* VTi2TeSe4 [P6_3/mmc]: r2SCAN+rVV10 unit cell volume 347.8 Å³, number of atoms in the cell 16
* ordered PbTe0.5S0.5 [P4/mmm]: PET-OMAD-S (machine-learned potential) unit cell volume 119.9 Å³, number of atoms in the cell 4, volume per atom 29.97 Å³
* CaGe2 [I4/mmm]: SCAN unit cell volume 145.8 Å³, number of atoms in the cell 6, volume per atom 24.29 Å³
* Co4N [Pm-3m]: DFT-PBE unit cell volume 51.51 Å³, number of formula units Z 1, volume per atom 10.30 Å³
* Ag3Fe [Pm-3m]: DFT-PBE (remark: not the ground state) unit cell volume 67.71 Å³, number of formula units Z 1
* AlGaInAs3 [Imm2]: DFT-PBE unit cell volume (12 atoms) 305.6 Å³
* HgPdLa [P-62m]: r2SCAN+D3(BJ)-ATM unit cell volume 211.4 Å³, number of atoms in the cell 9, volume per atom 23.49 Å³
* GaInAg2S4 [I-4]: DFT-PBE unit cell volume 378.2 Å³, number of formula units Z 2
* GaAlIn2O6 [P-6m2]: DFT-PBEsol unit cell volume 112.6 Å³, number of formula units Z 1
* cubic NbKO3: MS2 unit cell volume (Z = 1) 63.75 Å³
* Au3Ag [P-6m2]: DFT-r2SCAN unit cell volume 70.21 Å³, number of formula units Z 1, volume per atom 17.55 Å³
* Al8P3As4Sb [Pm]: AM05 unit cell volume 364.0 Å³, number of formula units Z 1
* B2 ZnAu [Pm-3m]: DFT-PBEsol unit cell volume 30.49 Å³, number of formula units Z 1
* Mn2Lu2O5 [P-3m1]: r2SCAN+U unit cell volume 114.6 Å³, number of formula units Z 1
* Cu2KRbH4 [F-43m]: DFT-r2SCAN unit cell volume (32 atoms) 451.7 Å³, volume per atom 14.12 Å³
* PtK2C2 [P-3m1]: r2SCAN+rVV10 unit cell volume 116.0 Å³, number of atoms in the cell 5
* PdAuIn [I4mm]: DFT-r2SCAN unit cell volume 106.3 Å³, number of atoms in the cell 6
* AgCuGe2N2O2 [Pm]: DFT-HSE06 unit cell volume (8 atoms) 113.9 Å³
* ordered In0.5Al0.5N [P3m1]: PET-MAD-S 1.6 (machine-learned potential) unit cell volume (4 atoms) 51.51 Å³
* Hf2Zr2RuRh3 [Cm]: MACE-MPA-0 (machine-learned potential) unit cell volume 573.9 Å³, number of atoms in the cell 32
* HfTi3O5 [Cm]: r2SCAN+U unit cell volume (36 atoms) 430.9 Å³, volume per atom 11.97 Å³
* BaAuAgSnGe [C2]: DFT-r2SCAN unit cell volume (10 atoms) 247.9 Å³
* Cu2LaBaGe2 [P-3m1]: DFT-r2SCAN unit cell volume 144.3 Å³, number of atoms in the cell 6
* AuLiS2 [C2/m]: DFT-HSE06 unit cell volume (Z = 2) 155.8 Å³
* SnCu4SiO8 [P2/m]: DFT-PBEsol unit cell volume 141.8 Å³, number of formula units Z 1, volume per atom 10.13 Å³
* Cd4HfCaSb4 [P2/m]: RPBE unit cell volume (Z = 1) 288.7 Å³
* InAlHgSe4 [C2]: PET-OMAD-S (machine-learned potential) unit cell volume 379.1 Å³, number of atoms in the cell 14, volume per atom 27.08 Å³
* CPb3 [P-4m2]: PET-OMat-S (machine-learned potential) unit cell volume (4 atoms) 114.3 Å³
* TaLaN2S [P4mm]: PET-OMat-S (machine-learned potential) unit cell volume (Z = 1) 90.66 Å³
* δ-NbN: SCAN unit cell volume 87.71 Å³, number of formula units Z 4
* WSn2 [I4/mcm]: HSEsol+SOC unit cell volume (Z = 4) 241.6 Å³
* Pb3La5C [P6_3/mcm]: DFT-PBEsol unit cell volume (18 atoms) 534.2 Å³